{"compound": "C15 HfNi2", "method": "optB88-vdW", "cell volume [Å³]": 329.1, "number of formula units Z": 8}
{"compound": "trigonal In2NP", "space_group": "P3m1", "method": "PBE", "unit-cell volume [Å³]": 83.95, "number of formula units Z": 1}